Within r2SCAN+U, CsCo2PuCl8 (space group R32) is found to have an absolute value of the nuclear quadrupole coupling constant of cobalt of 8.29 MHz and a highest pure quadrupole resonance frequency of cobalt of 1.78 MHz. HfCa2O4 (space group Pbam) was studied in r2SCAN, where its absolute value of the nuclear quadrupole coupling constant of hafnium equals 2154 MHz and its highest pure quadrupole resonance frequency of hafnium equals 432 MHz.